According to r²SCAN+rVV10, BiScIn2S6 (space group P21/m) has a m*h,a of 0.60 m0, a b-axis hole mass mh,b of 0.77 m0 and an effective mass of holes along c* of 9.8 m0.
At the r2SCAN meta-GGA level, PtSmAs (space group P6₃/mmc) shows an abs. cross section per particle volume (small sphere in water, 400–700 nm) of 15 μm²/μm³ and an abs. cross section per particle volume (small sphere in water, 700–1350 nm) of 5.4 μm²/μm³.